DFT results

Q: What does WC give for Cd2 Hf1 O6 Zr1 (space group R3)?
A: The unit cell volume (hexagonal axes) is 393.9 Å³ and the number of formula units Z is 3.

Q: What does r²SCAN+rVV10 give for C20 F5 O2 Sb3 (space group P1)?
A: The unit cell volume is 796.8 Å³, the number of atoms in the cell is 60 and the volume per atom is 13.28 Å³.

Q: What does DFT (PBEsol) give for Ag2 Au1 In1 (space group P4/mmm)?
A: The unit cell volume is 71.15 Å³ and the number of formula units Z is 1.

Q: What does MACE-MPA-0 (machine-learned potential) give for O8 Si1 Sn2 Zn2 (space group C2/m)?
A: The unit cell volume (Z = 2) is 343.1 Å³.

Q: What does PET-MAD-S 1.6 (machine-learned potential) give for Ge1 Hf1 O8 Si1 W1 (space group P$\bar{1}$)?
A: The unit cell volume (12 atoms) is 121.5 Å³.

Task: estimate the DFT (PBEsol) result for Hf1 Si8 Ti2 Zr1 (space group Pm).
Answer: unit cell volume 180.9 Å³ and number of formula units Z 1

Q: What does PET-OMat-S (machine-learned potential) give for As2 N1 Sr4 (space group I4/mmm)?
A: The unit cell volume is 402.8 Å³, the number of atoms in the cell is 14 and the volume per atom is 28.77 Å³.

Task: estimate the optB88-vdW result for PbO (space group Pmn21).
Answer: unit cell volume (Z = 2) 82.75 Å³

Task: estimate the AM05 result for ZnCd3S4 (space group P1).
Answer: unit cell volume 189.8 Å³ and number of formula units Z 1

Task: estimate the PBE+D3(BJ) result for Lu1 Nb1 S6 (space group Pm).
Answer: unit cell volume (8 atoms) 157.1 Å³

Task: estimate the DFT (r2SCAN) result for Ba4 Cr1 Mo2 O12 Sc1 (space group R$\bar{3}$m).
Answer: unit cell volume (hexagonal axes, 60 atoms) 792.0 Å³

Q: What does DFT (r2SCAN) give for I1 O5 Sr2 (space group C2)?
A: The unit cell volume is 293.5 Å³ and the number of atoms in the cell is 16.